Computed values

Al1 Mn1 Ta1 [Cmcm] / DFT (r2SCAN) / largest atomic moment: 2.91 μB / magnetisation: 0.00 T / size of the spin polarisation at Fermi level: 0.00 % / lead of parallel spins over the best other order: -145 meV per magnetic atom